Simulation summary

Sc2SiS (R-3m) was studied in PET-OMAD-S (machine-learned potential), where its lowest optical phonon at the zone centre (negative if imaginary) equals 199.6 cm⁻¹.
Within PET-OMat-S (machine-learned potential), HfCo5 (F-43m) is found to have a lowest optical phonon at the zone centre (negative if imaginary) of 101.0 cm⁻¹.